## C4O2Zr9(10-11) slab (#165)
DFT-r2SCAN results
surface energy γ: 2.0 J m-2

## aluminum vanadate (AlVO4) (#2)
DFT-r2SCAN results
formation energy per atom: -2.9 eV atom⁻¹